Crystal	Space group	Functional	Result
Li₆La₄Se₇	R3̄m	r2SCAN+rVV10	cell volume (hexagonal axes, 51 atoms) 1161 Å³
Sr₂ZrSnO₆	Fm3̄m	SevenNet-0 (machine-learned potential)	volume of the unit cell 573.1 Å³; number of formula units Z 4
Ta₂NbCN₂	P3m1	DFT (PBEsol)	conventional cell volume 65.00 Å³; number of atoms in the cell 6
SnPt₂S₃Se₃	P3m1	r2SCAN+D3(BJ)	cell volume V (9 atoms) 193.2 Å³